Simulation summary

compound, symmetry, theory, result
Mn2ZnAl, "P4/mmm, no. 123", PBEsol, cell volume (Z = 1) 51.04 Å³; volume per atom 12.76 Å³
CrB-type ScSi, "Cmcm, no. 63", r2SCAN+rVV10+SOC, cell volume (Z = 4) 143.8 Å³
TaAl, "P4/mmm, no. 123", PBE+rVV10L, cell volume (2 atoms) 33.45 Å³; volume per atom 16.72 Å³
PtNi2Cu2Al5, "P4mm, no. 99", MS1, cell volume (10 atoms) 127.1 Å³
Ba2InSe4, P21/m, PBEsol, cell volume 427.6 Å³; number of atoms in the cell 14
W2CoAg, Pmmm, PBE, cell volume (4 atoms) 59.72 Å³
Al7GaTe3Se3S2, Pm, r2SCAN+D3(BJ), cell volume 421.0 Å³; number of formula units Z 1; volume per atom 26.31 Å³
Pb3O4, "P4_2/mbc, no. 135", r2SCAN, cell volume (28 atoms) 527.2 Å³; volume per atom 18.83 Å³